crystal, space group, method, result
WTiO5, "I4mm, tetragonal", SevenNet-l3i5 (machine-learned potential), conventional cell volume 253.1 Å³; number of formula units Z 2; volume per atom 18.08 Å³
NbNaO3, "C2/c, monoclinic", MACE-MPA-0+D3(BJ) (machine-learned potential), conventional cell volume (Z = 8) 561.0 Å³
MgSiO3, R32, DFT-r2SCAN, "conventional cell volume (hexagonal axes, Z = 6) 258.8 Å³; volume per atom 8.628 Å³"
MgO, -, DFT-PBEsol, conventional cell volume 75.91 Å³; number of formula units Z 4; volume per atom 9.489 Å³